r²SCAN + spin-orbit coupling gives holes in YAuO2 [R-3m] a Seebeck coefficient at 600 K (doping 1e+18 per cm³) of 798 μV/K, a Seebeck coefficient at 600 K (doping 1e+19 per cm³) of 599 μV/K, a Seebeck coefficient at 600 K (doping 1e+20 per cm³) of 402 μV/K and a Seebeck coefficient at 600 K (doping 1e+21 per cm³) of 211 μV/K.
B3LYP predicts that RbAgO2 [C2/c] has a calculated widest gap near the Fermi level of 3.123 eV and a calculated gap between filled and empty levels of 3.123 eV.
PBE0 predicts that the Sc_Al–Ca_Al pair in wurtzite AlN has a transition level above valence band (+1/0) of 0.84 eV and a transition level above valence band (0/-1) of 1.38 eV.
r²SCAN+rVV10 predicts that monoclinic TaS3 (600 K) has a cubic forces at classical thermal displacements percent of harmonic of 20, a four phonon percent of heat carrying phonons scattering of 9 and a tunnelling percent of conductivity of 7.
r²SCAN+rVV10 predicts that ordered MgSnAs0.5P1.5 [C2] (300 K) has a lattice thermal conductivity of 14 W/(m K), an isotopically pure lattice thermal conductivity of 15 W/(m K), a lattice thermal conductivity in 100 nm grains of 5.4 W/(m K), a lattice thermal diffusivity of 9.8 mm²/s, an isochoric heat capacity of 1.46 MJ/(m³ K) and a heat capacity weighted anharmonic linewidth percent of frequency of 0.81.
HSE06 + spin-orbit coupling predicts that CB electrons in Rb2(OH)Br [P2_1/m] has a Seebeck coefficient at 600 K (doping 1e+18 per cm³) of -465 μV/K, a Seebeck coefficient at 600 K (doping 1e+19 per cm³) of -270 μV/K and a Seebeck coefficient at 600 K (doping 1e+20 per cm³) of -104 μV/K.
r²SCAN+rVV10 gives a (001)-oriented MgRu2O8 surface [P1] (O-terminated, with O and Ru beneath, from the bulk band edges) a surface electron affinity of 6.14 eV.
HSE06 predicts that YSiTe3 [P-31m] has a calculated layer band gap of 1.65 eV.
r²SCAN predicts that Ac5As2O10Cl [C2/m] has a mean Bader charge (Ac) of 2.29 e, a mean Bader charge (As) of 1.69 e, a mean Bader charge (O) of -1.40 e and a mean Bader charge (Cl) of -0.84 e.
HSE06 gives Ba2Cu3O4Br2 [I4/mmm] a calculated least direct gap of 3.13 eV.
r²SCAN gives the 193Ir Mössbauer spectrum of IrInSn [F-43m] an isomer shift against Ir metal (Ir) of 0.12 mm/s and a quadrupole splitting (Ir) of 0.00 mm/s.
r²SCAN predicts that Y3ZrIr8 [R3m] has a states at the Fermi level of 0.47 per eV per atom.
r²SCAN gives EuIr4B4 [P42/n] an absorption of a small sphere in water (400 to 700 nm) of 12 μm²/μm³ and an absorption of a small sphere in water (700 to 1350 nm) of 5.1 μm²/μm³.
PET-OMat-S (machine-learned potential) gives Mn3N [P-6m2] a lowest optical phonon at the zone centre (negative if imaginary) of 199.3 cm⁻¹.
r²SCAN gives Li2CuAl2 [R-3m] an interband ε2 (0.5 eV) of 6.5, an interband ε2 (0.75 eV) of 2.3, an interband ε2 (1 eV) of 2.7, an interband ε2 (1.25 eV) of 4.4, an interband ε2 (1.5 eV) of 6.8 and an interband ε2 (2 eV) of 22.
HSE06 predicts that the point defect Gd_Ca in anhydrite (CaSO4) [Cmcm] (remark: 4f levels left out) has a transition level above valence band (+1/-1) of 5.47 eV, a transition level below conduction band (+1/-1) of 2.62 eV, a transition level above valence band (-1/-3) of 6.27 eV and a transition level below conduction band (-1/-3) of 1.82 eV.